Computed values

Calculations on Li2CdGeO4 (Pmn2_1) with r²SCAN yield a C44 of 27.6 GPa, a C55 of 41.6 GPa and a C66 of 43.3 GPa.
Calculations on Fe2Ti3Nb(PO4)6 (P1) with r2SCAN+U yield a C45 of -7.4 GPa, a C46 of -1.6 GPa and a C56 of 1.8 GPa.
Calculations on copper(II) hexafluorotitanate (P-1) with r²SCAN yield a C45 of -3.9 GPa, a C46 of 3.7 GPa and a C56 of 15.4 GPa.
With r²SCAN, we obtain for Zr2Mn3Ni4 (C2/m) a C11 of 210 GPa, a C12 of 87.2 GPa, a C13 of 85.6 GPa, a C22 of 213 GPa, a C23 of 103 GPa and a C33 of 259 GPa.